Calculations on BaCuZn2 in Cmcm with r2SCAN yield a cell volume V (16 atoms) of 363.6 Å³.
With r2SCAN, we obtain for MgIrZnSi in P-6m2 a cell volume V of 124.2 Å³, a number of atoms in the cell of 8 and a volume per atom of 15.52 Å³.
With r2SCAN, we obtain for Mg2Cu in Fddd a cell volume V of 847.2 Å³, a number of formula units Z of 16 and a volume per atom of 17.65 Å³.
Calculations on BaFeAlSe4 in P1 with r²SCAN+rVV10 yield a cell volume V (Z = 2) of 393.8 Å³.
With HSE06, we obtain for Ag2Au6Al in Immm a cell volume V (Z = 2) of 310.4 Å³ and a volume per atom of 17.24 Å³.
With PBE, we obtain for Co5Ir3P4 in P-42m a cell volume V (12 atoms) of 153.1 Å³ and a volume per atom of 12.76 Å³.
Calculations on HfNi4Hg in F-43m with AM05 yield a cell volume V of 311.4 Å³ and a number of atoms in the cell of 24.
Calculations on Hf2VAu in P4/nmm with r2SCAN yield a cell volume V of 149.5 Å³ and a number of atoms in the cell of 8.
With PBEsol, we obtain for Fe2PdNi in I4/mmm a cell volume V (8 atoms) of 96.10 Å³.
With PBE, we obtain for YLuH6O6 in P-6 a cell volume V of 121.7 Å³ and a number of atoms in the cell of 14.
Calculations on ordered Mg0.25Zn0.75Se in I-42m with r²SCANh yield a cell volume V (16 atoms) of 377.3 Å³ and a volume per atom of 23.58 Å³.
With PBE, we obtain for MgAl2CGe in P3m1 a cell volume V of 78.45 Å³ and a number of formula units Z of 1.
With r²SCAN+U, we obtain for Cu2MnGeO4 in I-4 a cell volume V (Z = 2) of 197.0 Å³.
Calculations on LiAg2Br3 in Cmmm with WC yield a cell volume V (24 atoms) of 545.1 Å³.
Calculations on PdSiS4 in C2/m with rVV10 yield a cell volume V of 229.0 Å³ and a number of formula units Z of 2.
With r2SCAN, we obtain for Cr3CoN in Cmcm a cell volume V (20 atoms) of 220.6 Å³.